DFT results

## GaSb<sub>2</sub>O<sub>6</sub> (P4<sub>2</sub>/mnm)
DFT (r2SCAN) results
heat of formation: -1.6 eV/atom

## stannic oxide (SnO<sub>2</sub>) (Cc)
HSE06@PBE results
theoretical minimum vertical band gap: 3.933 eV
experiment: SnO2 (P42/mnm): band gap 3.6 eV (n-type)

## Ru<sub>2</sub>AlSi (P4/mmm), superlattice, 1/1 stacking
DFT-PBEsol results
heat of formation: -0.7 eV/atom

## Pd3Y (L12) at Y richness 0.345
DFT-PBE results
spread of work function values: 317 meV
mean surface stress: 0.884 N/m